At the vdW-DF-cx level, the bismuth titanium aluminum oxide Bi₂TiAlO₆ (P4/mmm) shows a volume of the conventional unit cell of 115.5 Å³ and a number of formula units Z of 1.

According to r2SCAN meta-GGA, RbRuF₆ (rubidium hexafluororuthenate(V)) (R3̄m) has a unit-cell volume (hexagonal axes) of 389.3 Å³ and a number of atoms in the cell of 24.

At the PBE+D3(BJ) level, Hg₃CdI₂Br₆ (Pmm2) shows a unit cell volume of 422.1 Å³ and a number of atoms in the cell of 12.

According to r2SCAN meta-GGA, the cesium lanthanum gadolinium oxide Cs₂LaGdO₄ (P3̄m1) has a cell volume (Z = 1) of 161.0 Å³.

At the r²SCAN+rVV10 level, the gold gallium zirconium oxide AuGaZrO₄ (C2/m) shows a cell volume of 393.7 Å³ and a number of atoms in the cell of 28.

At the PBE0 level, Al₃BP₄ (R3m) shows a unit cell volume (hexagonal axes) of 436.9 Å³, a number of formula units Z of 3 and a volume per atom of 18.21 Å³.

According to DFT-LDA, BiAsSeTe₂ (R3̄m) has a volume of the conventional unit cell (hexagonal axes, Z = 6) of 845.2 Å³.

According to PBE+D3(BJ), Mo2S3Te (P-6m2) has a cell volume V (12 atoms) of 225.2 Å³ and a volume per atom of 18.77 Å³.

According to MACE-MPA-0 (machine-learned potential), IrNi₂Cu₂Al₅ intermetallic (Cm) has a cell volume (20 atoms) of 280.8 Å³.

At the r2SCAN meta-GGA level, Mg₃ZnS₃Se (R3m) shows a unit cell volume (hexagonal axes) of 545.2 Å³, a number of atoms in the cell of 24 and a volume per atom of 22.72 Å³.

According to r2SCAN meta-GGA, the barium hafnium nitride BaHf₆N₉ (P3̄1m) has a cell volume V of 251.5 Å³ and a number of atoms in the cell of 16.

According to DFT (PBEsol), TiTaSi2 (P-6m2) has a volume of the conventional unit cell (4 atoms) of 60.65 Å³.

According to r²SCAN+D4, CsCl-type RuSc has a cell volume V of 32.30 Å³, a number of formula units Z of 1 and a volume per atom of 16.15 Å³.

At the r²SCAN+rVV10 level, ZrNBr (zirconium nitride bromide) (R3̄m) shows a volume of the unit cell (hexagonal axes) of 337.1 Å³ and a number of formula units Z of 6.

At the DFT (PBEsol) level, CoCu3Sn6 (P21/c) shows a unit cell volume (Z = 2) of 389.4 Å³.

At the DFT-LDA level, TiBaAs₂O₈ (P3̄) shows a volume of the conventional unit cell of 164.7 Å³, a number of atoms in the cell of 12 and a volume per atom of 13.73 Å³.

At the r2SCAN meta-GGA level, the bismuth scandium niobium oxide BiScNbO₆ (P4₂nm) shows a volume of the unit cell of 232.2 Å³ and a number of formula units Z of 2.

According to r²SCAN+rVV10, CaZrBi intermetallic (P4/nmm) has a volume of the conventional unit cell (6 atoms) of 165.2 Å³.

According to SevenNet-l3i5 (machine-learned potential), VNbCSi (R3m) has a unit cell volume (hexagonal axes, Z = 3) of 153.9 Å³.

According to HSE06 hybrid DFT, Ag₂Sr₂AsPO₈ (Amm2) has a volume of the conventional unit cell (Z = 2) of 414.0 Å³.

According to vdW-DF3-opt1, SnGeSTe (Pmn2₁) has a volume of the unit cell (8 atoms) of 207.0 Å³ and a volume per atom of 25.87 Å³.

According to r²SCAN+U+rVV10, the thallium nickel chloride Tl₃NiCl₆ (P2₁/c) has a unit cell volume (20 atoms) of 520.2 Å³ and a volume per atom of 26.01 Å³.

At the DFT (PBEsol) level, Ru2N (R-3m) shows a unit cell volume (hexagonal axes, 9 atoms) of 96.99 Å³.

According to r²SCAN+rVV10, the barium calcium beryllium nitride BaCaBe₄N₄ (P4/nbm) has a conventional cell volume of 235.4 Å³ and a number of formula units Z of 2.